First-principles data

Calculations on In2B2AsSb3 in Pmm2, orthorhombic with DFT (PBEsol) yield a cell volume (8 atoms) of 192.4 Å³. Calculations on BaSr4N2Se2 in C2/m with MACE-MPA-0 (machine-learned potential) yield a cell volume of 507.3 Å³ and a number of atoms in the cell of 18. With PET-OMat-S (machine-learned potential), we obtain for Ti5Fe in P4/mmm, tetragonal a cell volume (Z = 1) of 94.52 Å³. Calculations on ordered Mg0.6Zn0.4S in C2/m, monoclinic with r2SCAN meta-GGA yield a cell volume (20 atoms) of 341.4 Å³ and a volume per atom of 17.07 Å³. With rev-vdW-DF2, we obtain for Sb2AsTe2 in C2/m, monoclinic a cell volume of 598.4 Å³ and a number of formula units Z of 4. With HSE06 hybrid DFT, we obtain for In2Hf2O7 in C2/m, monoclinic a cell volume of 332.2 Å³, a number of atoms in the cell of 22 and a volume per atom of 15.10 Å³. With BEEF-vdW, we obtain for BeCu2Br2Cl2 in Fmm2 a cell volume (28 atoms) of 658.2 Å³. With rSCAN, we obtain for tetragonal InTe in I4/mcm, tetragonal a cell volume of 534.3 Å³ and a number of atoms in the cell of 16. With HSE06 hybrid DFT, we obtain for Cd3HgZn2Te6 in Cm a cell volume (24 atoms) of 794.4 Å³. Calculations on MgCu2SiSe4 in I-42m, tetragonal with r2SCAN0 yield a cell volume of 349.2 Å³ and a number of formula units Z of 2. Calculations on orthorhombic perovskite NdRuO3 with r2SCAN meta-GGA yield a cell volume of 244.4 Å³, a number of atoms in the cell of 20 and a volume per atom of 12.22 Å³. With DFT (PBE), we obtain for fcc Ir in Fm-3m a cell volume of 57.81 Å³ and a number of atoms in the cell of 4. Calculations on TiSeTe in P-6m2, hexagonal with rev-vdW-DF2 yield a cell volume of 146.3 Å³ and a number of formula units Z of 2. With r2SCAN meta-GGA, we obtain for MnFe6PtN2 in P4/mmm, tetragonal a cell volume of 226.8 Å³ and a number of atoms in the cell of 20. With r2SCAN meta-GGA, we obtain for SrLa2Ag2Al7 in R-3m a cell volume (hexagonal axes) of 769.0 Å³ and a number of atoms in the cell of 36. Calculations on ScNiGa5 in P4/mmm, tetragonal with PET-OMat-S (machine-learned potential) yield a cell volume (Z = 1) of 115.8 Å³ and a volume per atom of 16.54 Å³.